According to r²SCAN, LiSc3S4 (space group Cmmm) has an energy above the hull (EAH) of 0.0 meV atom⁻¹, a cohesive energy (E_coh) of 5.28 eV atom⁻¹, a N(E_F) of 0.36 per eV per atom, an unrenormalised electronic heat capacity coefficient of 6.80 mJ/(mol K²) and a theoretical density of 3.19 g/cm3. According to PBEsol+DMFT, Zr3Ru2Ir (space group P4/mmm) has an electronic heat capacity coefficient of 8.784 mJ/(mol K²). At the r²SCAN level, Cu10Sn3 with platinum occupying 6 out of 20 copper sites and bismuth occupying 1 out of 6 tin sites (remark: it fails the test of stability) shows a volume change on formation from the elements of -8.67 %, a formation energy of -0.168 eV/atom and a decomposition energy (compound minus competing phases) of 0.11 eV/atom. At the r²SCAN level, Ca2BiAlO6 (space group P21/c) shows a S_vib(50 K) of 9 J/(mol K), a S_vib(100 K) of 40 J/(mol K), a S_vib(200 K) of 119 J/(mol K), a S_vib(298 K) of 189 J/(mol K), a S_vib(600 K) of 341 J/(mol K) and a S_vib(1000 K) of 463 J/(mol K).